We ran r2SCAN with HSE06 band edges on a substitutional F impurity at the O site (FO) in Ba<sub>2</sub>LaO<sub>6</sub>Ta (P2<sub>1</sub>/c) (Wyck. 4e, frac. coords [0.2, 0.0, 0.27]) (remark: further charges may be stable) and found that its number of unpaired electrons (q = +1) is 0.00 and its number of unpaired electrons (q = 0) is 1.
We ran r2SCAN with HSE06 band edges on the Y self-interstitial (Y<sub>i</sub>) in O<sub>3</sub>ScY (P6<sub>3</sub>cm) (remark: further charges may be stable) and found that its number of unpaired electrons (q = +3) is 0.00 and its number of unpaired electrons (q = +2) is 1.
When a substitutional Ti impurity at the Nb site (TiNb) in fergusonite LuNbO<sub>4</sub> (C2/c) is calculated with r2SCAN with HSE06 band edges, the number of unpaired electrons (q = +1) is 0.00, the number of unpaired electrons (q = 0) is 1 and the number of unpaired electrons (q = -1) is 0.00.
We ran r2SCAN with HSE06 band edges on a Sr-site vacancy (VSr) in Ba<sub>3</sub>O<sub>9</sub>Sb<sub>2</sub>Sr (P-1) (Wyckoff site 1b, x = 0, y = 0, z = 0.5) and found that its number of unpaired electrons (q = +4) is 0.00, its number of unpaired electrons (q = +3) is 1, its number of unpaired electrons (q = +2) is 2, its number of unpaired electrons (q = +1) is 1, its number of unpaired electrons (q = 0) is 0.00 and its number of unpaired electrons (q = -1) is 1.
When a Zn antisite on the Sn site (ZnSn) in ilmenite-type O<sub>3</sub>SnZn is calculated with r2SCAN with HSE06 band edges, the number of unpaired electrons (q = +2) is 0.00, the number of unpaired electrons (q = 0) is 2, the number of unpaired electrons (q = -1) is 1 and the number of unpaired electrons (q = -2) is 0.00.
When a substitutional I impurity at the Se site (ISe) in BRbSe<sub>3</sub> (P2<sub>1</sub>/c) (Wyck. 4e, frac. coords [0.04, 0.69, 0.86]) is calculated with r2SCAN+rVV10 with HSE06 band edges, the number of unpaired electrons (q = +1) is 0.00, the number of unpaired electrons (q = 0) is 1 and the number of unpaired electrons (q = -1) is 0.00.
We ran r2SCAN with HSE06 band edges on Cr on Ge's site in γ-Ge3N4 (Fd-3m) (site 8a at 0.12 0.12 0.12) (remark: further charges may be stable) and found that its number of unpaired electrons (q = +2) is 0.00, its number of unpaired electrons (q = 0) is 2, its number of unpaired electrons (q = -1) is 3 and its number of unpaired electrons (q = -2) is 4.
When a Zr-site vacancy (VZr) in O<sub>16</sub>Sr<sub>2</sub>Zr<sub>7</sub> (R-3) (18f lattice site located at 0.0, 0.37, 0.89) is calculated with r2SCAN with HSE06 band edges, the number of unpaired electrons (q = -4) is 0.00.